Calculated properties

Q: What does r²SCAN+rVV10 give for Cl6FrH [C2/m, #12]?
A: The cell volume V is 449.4 Å³ and the number of atoms in the cell is 16.

Task: estimate the HSE12s result for MnFe8Pt3Pd4 [P4mm].
Answer: cell volume V (16 atoms) 239.8 Å³

Task: estimate the r²SCAN result for BiLiO2 [Pccm, #49].
Answer: cell volume V (16 atoms) 229.6 Å³ and volume per atom 14.35 Å³

Task: estimate the r²SCAN result for antifluorite rubidium sulfide [Fm-3m, #225].
Answer: cell volume V 470.0 Å³ and number of atoms in the cell 12

Task: estimate the HSE result for SeSiZn [P3m1, #156].
Answer: cell volume V (3 atoms) 55.44 Å³

Q: What does HSE give for aluminum selenide [Cmc2_1, #36]?
A: The cell volume V (20 atoms) is 498.4 Å³ and the volume per atom is 24.92 Å³.

Q: What does PET-OMAD-S (machine-learned potential) give for MgScGaS4 [Imma]?
A: The cell volume V (Z = 4) is 554.2 Å³.

Q: What does BEEF-vdW give for AgGaPdPt [Cmm2, #35]?
A: The cell volume V is 129.0 Å³ and the number of atoms in the cell is 8.

Task: estimate the rVV10 result for C7H8S [P21].
Answer: cell volume V 324.8 Å³ and number of formula units Z 2

Task: estimate the TM result for Au2CuNiSn2 [Immm, #71].
Answer: cell volume V 206.4 Å³ and number of atoms in the cell 12

Task: estimate the r²SCAN result for Co2RhSn2 [Pmc21].
Answer: cell volume V 159.8 Å³, number of formula units Z 2 and volume per atom 15.98 Å³

Task: estimate the PET-OMAD-S (machine-learned potential) result for AlAsGaInSb2 [P1, #1].
Answer: cell volume V (Z = 1) 170.9 Å³

Q: What does GGA-PBEsol give for Ga3InAlN5 [Cm]?
A: The cell volume V is 197.8 Å³, the number of formula units Z is 2 and the volume per atom is 9.889 Å³.

Q: What does GGA-PBE give for orthorhombic nickel germanide?
A: The cell volume V (8 atoms) is 109.8 Å³ and the volume per atom is 13.73 Å³.

Q: What does r²SCAN give for AgO6ScTe2 [P-3m1, #164]?
A: The cell volume V (10 atoms) is 181.8 Å³.

Task: estimate the r²SCAN+rVV10 result for C18H16N2S3 [C2/c, #15].
Answer: cell volume V (Z = 4) 1565 Å³ and volume per atom 10.03 Å³

Task: estimate the HSEsol result for rock-salt RbH [Fm-3m].
Answer: cell volume V (8 atoms) 208.2 Å³

Q: What does r²SCAN give for Nb5Se4 [I4/m]?
A: The cell volume V is 340.9 Å³ and the number of atoms in the cell is 18.

Task: estimate the SevenNet-l3i5 (machine-learned potential) result for S10SbTa3 [Pmm2, #25] (remark: doubtful: it relaxed to a cell whose proportions differ from the given one's by over 8%).
Answer: cell volume V 369.1 Å³ and number of atoms in the cell 14

Task: estimate the GGA-PBEsol result for FeLaNaO6Ta [F-43m, #216].
Answer: cell volume V (40 atoms) 452.5 Å³

Q: What does r²SCAN+D3(BJ) give for ordered Ta2.5Nb1.5Pt [Amm2, #38]?
A: The cell volume V (20 atoms) is 343.3 Å³.

Q: What does OFR2 give for C15 Rh2Sm?
A: The cell volume V is 424.3 Å³ and the number of formula units Z is 8.

Q: What does r²SCAN+rVV10 give for NiSbSn [Pmn2_1, #31]?
A: The cell volume V (6 atoms) is 123.0 Å³.

Q: What does vdW-DF-cx give for ordered IrIn0.5Ga0.5 [P4/mmm, #123]?
A: The cell volume V is 61.79 Å³ and the number of atoms in the cell is 4.